We ran r²SCAN on TaZn3Ga3 in #166 and found that its electric field gradient (EFG) V_zz at tantalum nuclei is -3.34 ×10²¹ V/m², its η_Q(Ta) is 0.00, its Ta quadrupolar coupling magnitude is 256 MHz, its Ta NQR frequency ν_NQR (highest line) is 54.8 MHz, its electric field gradient (EFG) V_zz at zinc nuclei is -8.42 ×10²¹ V/m² and its η_Q(Zn) is 0.51.